Computed values

[r2SCAN, quasi-harmonic to first order, at constant pressure, with the electrons' part, if any] hexagonal ReB2: heat capacity at constant pressure at 300 K by r2SCAN = 47.4 J/(mol K)
[r2SCAN+rVV10, quasi-harmonic to first order, at constant pressure, with the electrons' part, if any] Bi4As3Se in Pm: heat capacity at constant pressure at 300 K by r2SCAN = 202.4 J/(mol K)
[r2SCAN, quasi-harmonic to first order, at constant pressure, with the electrons' part, if any] rhombohedral Pb3CdRu4O14 in R-3m: heat capacity at constant pressure at 300 K by r2SCAN = 455 J/(mol K)
[r2SCAN, quasi-harmonic to first order, at constant pressure, with the electrons' part, if any] AlN in F-43m: heat capacity at constant pressure at 300 K by r2SCAN = 30.0 J/(mol K) [observed: AlN (wurtzite, P63mc): heat capacity = 30.6 J/(mol K) (300 K)]
[r2SCAN, quasi-harmonic to first order, at constant pressure, with the electrons' part, if any] trigonal SmTa26C27 in P-3m1: heat capacity at constant pressure at 300 K by r2SCAN = 1031 J/(mol K)
[r2SCAN+rVV10, quasi-harmonic to first order, at constant pressure, with the electrons' part, if any] Fe3RuS8 in P2/m: heat capacity at constant pressure at 300 K by r2SCAN = 247 J/(mol K)
[r2SCAN, quasi-harmonic to first order, at constant pressure, with the electrons' part, if any] monoclinic GaAl2V3O12 in C2: heat capacity at constant pressure at 300 K by r2SCAN = 311 J/(mol K)
[r2SCAN, quasi-harmonic to first order, at constant pressure, with the electrons' part, if any] YAgO2 in P63/mmc: heat capacity at constant pressure at 300 K by r2SCAN = 83.6 J/(mol K)